Simulation summary

When Y₃Cu₈MgO₁₆ [P1] is calculated with hybrid DFT (HSE06), the volume is 10.6 Å³ per atom.
We ran rVV10 on YFClI [R3m] and found that its theoretical band gap is 2.61 eV.